Simulation summary

intermetallic Hf2TiIn (P4/mmm) by r2SCAN → ⟨q_Bader⟩(Hf) 0.33 e, ⟨q_Bader⟩(Ti) 0.48 e, ⟨q_Bader⟩(In) -1.14 e
CaAg2Au2 (I4/mmm) by r2SCAN → ⟨q_Bader⟩(Ca) 1.48 e, ⟨q_Bader⟩(Ag) 0.04 e, ⟨q_Bader⟩(Au) -0.78 e
CaY2Si2S8 (Cc) by r2SCAN → ⟨q_Bader⟩(Ca) 1.58 e, ⟨q_Bader⟩(Y) 2.08 e, ⟨q_Bader⟩(Si) 2.73 e, ⟨q_Bader⟩(S) -1.40 e
Ti3PtC (titanium platinum carbide) (Imma) by r2SCAN → ⟨q_Bader⟩(Ti) 1.56 e, ⟨q_Bader⟩(Pt) -2.51 e, ⟨q_Bader⟩(C) -2.16 e
YIrH6 (yttrium iridium hydride) (R-3m) by r2SCAN → ⟨q_Bader⟩(Y) 2.13 e, ⟨q_Bader⟩(Ir) -0.07 e, ⟨q_Bader⟩(H) -0.34 e
Ca2Ni4AsP3 (P-4m2) by r2SCAN → ⟨q_Bader⟩(Ca) 1.39 e, ⟨q_Bader⟩(Ni) -0.05 e, ⟨q_Bader⟩(As) -0.29 e, ⟨q_Bader⟩(P) -0.76 e
Sr2FeRuO6 (strontium iron ruthenium oxide) (Fm-3m) by r²SCAN+U → ⟨q_Bader⟩(Sr) 1.64 e, ⟨q_Bader⟩(Fe) 1.94 e, ⟨q_Bader⟩(Ru) 2.12 e, ⟨q_Bader⟩(O) -1.22 e
Ag2Zr(BO3)2 (C2/m) by r2SCAN → ⟨q_Bader⟩(Ag) 0.71 e, ⟨q_Bader⟩(Zr) 2.77 e, ⟨q_Bader⟩(B) 2.42 e, ⟨q_Bader⟩(O) -1.50 e
intermetallic Zr3Ni2Zn3 (P-62m) by r2SCAN → ⟨q_Bader⟩(Zr) 1.48 e, ⟨q_Bader⟩(Ni) -1.34 e, ⟨q_Bader⟩(Zn) -0.58 e
KTlHgSe2 (potassium thallium mercury selenide) (Pccm) by r²SCAN+rVV10 → ⟨q_Bader⟩(K) 0.81 e, ⟨q_Bader⟩(Tl) 0.52 e, ⟨q_Bader⟩(Hg) 0.23 e, ⟨q_Bader⟩(Se) -0.78 e
intermetallic MgNi5Al4 (P4/mmm) by r2SCAN → ⟨q_Bader⟩(Mg) 1.56 e, ⟨q_Bader⟩(Ni) -1.82 e, ⟨q_Bader⟩(Al) 1.88 e
monoclinic germanium(IV) oxide by r2SCAN → ⟨q_Bader⟩(Ge) 2.59 e, ⟨q_Bader⟩(O) -1.30 e
RbOsIrP2 (I-4m2) by r2SCAN → ⟨q_Bader⟩(Rb) 0.80 e, ⟨q_Bader⟩(Os) -0.03 e, ⟨q_Bader⟩(Ir) -0.37 e, ⟨q_Bader⟩(P) -0.20 e
intermetallic Ni5Ir3 (P4/mmm) by r2SCAN → ⟨q_Bader⟩(Ni) 0.06 e, ⟨q_Bader⟩(Ir) -0.10 e
Ni3Zn3Ge (nickel zinc germanide) (R-3m) by r2SCAN → ⟨q_Bader⟩(Ni) -0.26 e, ⟨q_Bader⟩(Zn) 0.27 e, ⟨q_Bader⟩(Ge) -0.03 e
Rb2(AsF6)F2 (C2/m) by r2SCAN → ⟨q_Bader⟩(Rb) 0.94 e, ⟨q_Bader⟩(As) 3.27 e, ⟨q_Bader⟩(F) -0.64 e
intermetallic MnRhIr2 (P4/mmm) by r2SCAN → ⟨q_Bader⟩(Mn) 1.00 e, ⟨q_Bader⟩(Rh) -0.14 e, ⟨q_Bader⟩(Ir) -0.43 e
intermetallic Sr3Mg2Zn (P4/mmm) by r2SCAN → ⟨q_Bader⟩(Sr) 1.16 e, ⟨q_Bader⟩(Mg) -1.03 e, ⟨q_Bader⟩(Zn) -1.42 e
C26H24N6O4 (P-1) by r²SCAN+rVV10 → ⟨q_Bader⟩(C) 0.20 e, ⟨q_Bader⟩(H) 0.19 e, ⟨q_Bader⟩(O) -1.27 e, ⟨q_Bader⟩(N) -0.75 e
KBa4Bi3O (I4/mcm) by r²SCAN+rVV10 → ⟨q_Bader⟩(K) 0.72 e, ⟨q_Bader⟩(Ba) 1.30 e, ⟨q_Bader⟩(Bi) -1.49 e, ⟨q_Bader⟩(O) -1.45 e
Mn2IrTe6 (manganese iridium telluride) (P-31m) by r²SCAN+rVV10 → ⟨q_Bader⟩(Mn) 0.83 e, ⟨q_Bader⟩(Ir) -0.33 e, ⟨q_Bader⟩(Te) -0.22 e
intermetallic CaRhBi (Pnma) by r2SCAN → ⟨q_Bader⟩(Ca) 1.38 e, ⟨q_Bader⟩(Rh) -1.02 e, ⟨q_Bader⟩(Bi) -0.36 e
C13H18BF4NO2 (P2_1) by r²SCAN+rVV10 → ⟨q_Bader⟩(C) 0.17 e, ⟨q_Bader⟩(H) 0.13 e, ⟨q_Bader⟩(B) 2.52 e, ⟨q_Bader⟩(O) -1.20 e, ⟨q_Bader⟩(N) -1.11 e, ⟨q_Bader⟩(F) -0.86 e
Sr2AgAu4Si3 (P-4m2) by r2SCAN → ⟨q_Bader⟩(Sr) 1.45 e, ⟨q_Bader⟩(Ag) -0.04 e, ⟨q_Bader⟩(Au) -0.97 e, ⟨q_Bader⟩(Si) 0.34 e
intermetallic Cr6Rh5Ir (Immm) by r2SCAN → ⟨q_Bader⟩(Cr) 0.83 e, ⟨q_Bader⟩(Rh) -0.78 e, ⟨q_Bader⟩(Ir) -1.11 e
Cs3AmO2Cl4 (C2/c) by r²SCAN+rVV10 → ⟨q_Bader⟩(Cs) 0.88 e, ⟨q_Bader⟩(Am) 2.27 e, ⟨q_Bader⟩(O) -0.91 e, ⟨q_Bader⟩(Cl) -0.77 e
α-ferrous molybdate (C2/m) by r²SCAN+U → ⟨q_Bader⟩(Fe) 1.58 e, ⟨q_Bader⟩(Mo) 2.83 e, ⟨q_Bader⟩(O) -1.10 e
BaZn2GaGe (barium zinc gallium germanide) (I4mm) by r2SCAN → ⟨q_Bader⟩(Ba) 1.22 e, ⟨q_Bader⟩(Zn) -0.01 e, ⟨q_Bader⟩(Ga) -0.37 e, ⟨q_Bader⟩(Ge) -0.83 e
AgPdSe2 (silver palladium selenide) (R-3m) by r2SCAN → ⟨q_Bader⟩(Ag) 0.38 e, ⟨q_Bader⟩(Pd) 0.31 e, ⟨q_Bader⟩(Se) -0.34 e
LaH2At (Pmmn) by r2SCAN → ⟨q_Bader⟩(La) 1.85 e, ⟨q_Bader⟩(H) -0.63 e, ⟨q_Bader⟩(At) -0.60 e
V4W3Mo (Pmmm) by r2SCAN → ⟨q_Bader⟩(V) 0.71 e, ⟨q_Bader⟩(W) -0.77 e, ⟨q_Bader⟩(Mo) -0.53 e
Li4Dy3BiS8 (lithium dysprosium bismuth sulfide) (R-3m) by r2SCAN → ⟨q_Bader⟩(Li) 0.91 e, ⟨q_Bader⟩(Dy) 1.95 e, ⟨q_Bader⟩(Bi) 1.39 e, ⟨q_Bader⟩(S) -1.36 e